Computed values

1. wurtzite ZnO: r2SCAN meta-GGA NLO coefficient d<sub>powder</sub> 11.3 pm/V, largest nonlinear optical coefficient d with fundamental and second harmonic polarised in the same direction 23.2 pm/V, Miller coefficient 0.295 pm/V
2. U<sub>2</sub>Pt<sub>2</sub>Sn (P4<sub>2</sub>/mnm, no. 136): r2SCAN meta-GGA plasma energy 2.08 eV, rms Fermi velocity ⟨v_F²⟩^(1/2) 2.27 ×10⁵ m/s, product of resistivity and mean free path 29.3 ×10⁻¹⁶ Ω m², plasma frequency along the direction where it is lowest 2.05 eV, largest principal value of ω<sub>p</sub> 2.13 eV, ρλ product along the best axis 26.2 ×10⁻¹⁶ Ω m²